Within DFT (PBEsol), rhombohedral Cd2In3AlO8 (R-3m) is found to have a volume of the unit cell (hexagonal axes, 42 atoms) of 547.3 Å³ and a volume per atom of 13.03 Å³.
alpha-quartz SiO2 (P3221) was studied in non-SCC DFTB (tight binding), where its unit cell volume (9 atoms) equals 110.6 Å³.
Within MS2, BIBO (BiB3O6) is found to have a unit-cell volume of 229.8 Å³, a number of formula units Z of 2 and a volume per atom of 11.49 Å³.
Within DFT-LDA, tetragonal CaIrN (P42/mmc) is found to have a cell volume (Z = 2) of 89.76 Å³ and a volume per atom of 14.96 Å³.
Within r2SCAN meta-GGA, ThFeAl4 (Pmma) is found to have a unit-cell volume (12 atoms) of 211.4 Å³.
alpha-Ti (P63/mmc) was studied in PET-OMat-S (machine-learned potential), where its volume of the unit cell equals 34.66 Å³, its number of atoms in the cell equals 2 and its volume per atom equals 17.33 Å³.
Within DFT (PBEsol), Nb2PtLi3 (Pmm2) is found to have a cell volume V of 93.88 Å³ and a number of atoms in the cell of 6.
1T-SnS2 was studied in r2SCAN+D3(BJ), where its unit cell volume equals 68.90 Å³ and its number of atoms in the cell equals 3.